Computed values

Within r²SCAN, a-Mo-Ti-Al-Nb (16 at.% Ti, 14 at.% Al and 12 at.% Nb, balance Mo) (remark: a learned potential made the glass; some cells are partly ordered; this method failed its lab check) is found to have a thermal conductivity (electron + phonon) at 600 K of 12.0 W/m·K.